{"formula": "Sc3Se3S", "sg": "I4132", "xc": "r2SCAN+rVV10", "magnetic moment [μB/atom]": 0.00}
{"formula": "AgAt", "sg": "F4̄3m", "xc": "r2SCAN+rVV10", "magnetic moment [μB/atom]": 0.00}
{"formula": "Fe₂PdAl₂B₂", "sg": "Cmmm", "xc": "r²SCAN", "magnetic moment [μB/atom]": 0.00}
{"formula": "K₂USe₃", "sg": "C2/m", "xc": "r2SCAN+rVV10", "magnetic moment [μB/atom]": 0.33}
{"formula": "NaCuIn₂Te₄", "sg": "I4̄2m", "xc": "r2SCAN+rVV10", "magnetic moment [μB/atom]": 0.00}
{"formula": "Co₂GaGe", "sg": "Fm3̄m", "case": "(001) in-plane biaxial strain of +1.5%", "xc": "HSE", "magnetic moment [μB/atom]": 0.46}
{"formula": "Bi₁₆HgZr₁₅O₅₆", "sg": "P1", "xc": "r²SCAN", "magnetic moment [μB/atom]": 0.02}
{"formula": "Li₈Ti₄O₁₁", "sg": "P1", "xc": "r2SCAN+U", "magnetic moment [μB/atom]": 0.00}
{"formula": "Fe₆TeO₁₂", "sg": "R3̄", "xc": "r²SCAN", "magnetic moment [μB/atom]": 0.00}
{"formula": "BaLa(BO3)2", "sg": "C2/c", "xc": "r²SCAN", "magnetic moment [μB/atom]": 0.10}
{"formula": "LaBiRuAlO6", "sg": "R3", "xc": "TM", "magnetic moment [μB/atom]": 0.10}
{"formula": "CsBaRhO₃", "sg": "C2/m", "xc": "r²SCAN", "magnetic moment [μB/atom]": 0.00}
{"formula": "ZnBeSi₂N₄", "sg": "Pc", "xc": "r2SCAN+rVV10", "magnetic moment [μB/atom]": 0.00}
{"formula": "SrHf₂O₅", "sg": "Cmmm", "xc": "r²SCAN", "magnetic moment [μB/atom]": 0.00}
{"formula": "AmTiSiO₅", "sg": "Cc", "xc": "r2SCAN+U", "magnetic moment [μB/atom]": 0.00}
{"formula": "BaLuCo₄O₇", "sg": "Pna2₁", "xc": "r2SCAN+U", "magnetic moment [μB/atom]": 0.08}